Computed values

Formula; Symmetry; Theory; Result
C₁₄H₈N₂; P2₁/c, No. 14; r2SCAN with spin–orbit coupling; "valence spin splitting 0.00 meV; valence spin splitting coefficient α 0.00 eV Å; conduction spin splitting 0.00 meV; conduction spin splitting coefficient α 0.00 eV Å"
PdSi₃P₄; I4̄2m, No. 121; r2SCAN with spin–orbit coupling; "valence spin splitting 0.00 meV; conduction spin splitting 0.00 meV; conduction spin splitting coefficient α 0.09 eV Å"
Sn₂IF₃; C222₁, No. 20; r2SCAN with spin–orbit coupling; "valence spin splitting 0.00 meV; conduction spin splitting 0.00 meV; conduction spin splitting coefficient α 0.10 eV Å"
Cs₂Ca₂BiAs; P4mm, No. 99; r2SCAN with spin–orbit coupling; "valence spin splitting 0.00 meV; conduction spin splitting 0.00 meV; conduction spin splitting coefficient α 0.14 eV Å"